Computed values

Compound & Space group & Case & Functional & Remark & Result \\
\hline
HfIr2In & P4/mmm & - & HSE06 hybrid DFT & doubtful: it includes the strain energy of another functional's geometry & E_form -0.7 eV atom⁻¹ \\
Ba4Au3Ge & Pmm2 & - & r2SCAN meta-GGA & - & Fermi-level DOS including spin-orbit effects 0.62 per eV per atom \\
W2NiPt & Pmmm & - & r2SCAN meta-GGA & - & volume 14 Å3/atom \\
α-zinc silicate & - & - & r2SCAN meta-GGA & - & rms displacement of Zn along c at 298 K 0.081 Å; √⟨u_⊥c²⟩ of Zn at 298 K 0.090 Å; rms displacement of Si along c at 298 K 0.068 Å; √⟨u_⊥c²⟩ of Si at 298 K 0.076 Å; rms displacement of O along c at 298 K 0.087 Å; √⟨u_⊥c²⟩ of O at 298 K 0.099 Å \\
Hf3ZrO8 & P-1 & Cl on O's site, site 2i at 0.43 0.35 0.83 & r2SCAN with HSE06 band edges & further charges may be stable & (0/+1) level relative to the valence band maximum 4.61 eV; (0/+1) level's depth below the conduction band minimum 0.90 eV \\
Fe4Ni15As & P4/mmm & - & r2SCAN meta-GGA & - & E_form -0.1 eV atom⁻¹ \\
YBi2InO6 & P2_1/c & electrons & r2SCAN+SOC & - & maximum power factor per unit relaxation time (PF/τ) at 300 K 11 ×10¹⁰ W/(m K² s); maximum power factor per unit relaxation time (PF/τ) at 600 K 19 ×10¹⁰ W/(m K² s); maximum power factor per unit relaxation time (PF/τ) at 900 K 24 ×10¹⁰ W/(m K² s) \\
AlGeP & P3m1 & - & r2SCAN meta-GGA & - & Fröhlich coupling constant α for electrons 0.149; electron polaron binding energy 8.2 meV; effective mass of the electron polaron 0.37 m₀; Fröhlich coupling constant α for holes 0.146; polaron binding energy Ep (holes) 8.1 meV; hole polaron effective mass 0.45 m₀ \\